DFT results

LuNb$_3$O$_6$ (Cm) by DFT (r2SCAN) → computed least direct gap 0.74 eV
CaCrP$_2$O$_7$ (P-1) by hybrid DFT (HSE06) → computed least direct gap 4.67 eV
TlLa$_2$Cl$_7$ (C2/m) by r2SCAN+rVV10 → computed least direct gap 4.56 eV, computed band gap with spin-orbit coupling 4.34 eV
Cr(SO$_4$)$_2$ (P1) by hybrid DFT (HSE06) → computed least direct gap 0.59 eV
VO$_2$(B) by hybrid DFT (HSE06) → computed least direct gap 1.31 eV
GeAt$_4$O$_{12}$ (P-1) by DFT (r2SCAN) → computed least direct gap 2.76 eV, computed band gap with spin-orbit coupling 2.09 eV, computed least direct gap with spin-orbit coupling 2.33 eV
BaSmCuSe$_2$S (Cmcm) by hybrid DFT (HSE06) (remark: 4f levels left out) → computed least direct gap 2.15 eV
Bi$_2$MgRhO$_6$ (P2$_1$/c) by hybrid DFT (HSE06) → computed least direct gap 0.69 eV